Computed values

- B7N5P2 (#119), at 20 GPa: PBEsol lowest ω_opt(Γ) (< 0 if imaginary) 217.7 cm-1, average κL at 300 K 280.4 W/m·K, phonon thermal conductivity perpendicular to the c-axis at 300 K 339.7 W/m·K, average lattice thermal conductivity of the isotopically pure crystal at 300 K 320.8 W/m·K
- Na2PbI4 (#65), +1.2% isotropic strain within the (001) plane: PBEsol lowest ω_opt(Γ) (< 0 if imaginary) 30.45 cm-1, mean clamped-ion dielectric constant 4.338, directionally averaged long-wavelength refractive index 2.083
- NaAgS (#216): PBEsol+D3(BJ) lowest ω_opt(Γ) (< 0 if imaginary) 142.2 cm-1
- C2HgN2S2 (#12), at 1 GPa: optPBE-vdW lowest ω_opt(Γ) (< 0 if imaginary) 33.30 cm-1
- HfCrN (P4/nmm): r²SCAN (remark: doubtful) lowest ω_opt(Γ) (< 0 if imaginary) 103.3 cm-1
- LiBaAs (#194): PET-OMat-S (machine-learned potential) lowest ω_opt(Γ) (< 0 if imaginary) 60.37 cm-1
- LiBeP (#129), -0.75% [001] uniaxial strain: PBEsol lowest ω_opt(Γ) (< 0 if imaginary) 195.8 cm-1, average κL at 300 K 10.46 W/m·K, phonon thermal conductivity perpendicular to the c-axis at 300 K 12.65 W/m·K, average lattice thermal conductivity of the isotopically pure crystal at 300 K 10.56 W/m·K
- ScGe2 (#63), +2% isotropic strain within the (001) plane: HSE06 lowest ω_opt(Γ) (< 0 if imaginary) 81.23 cm-1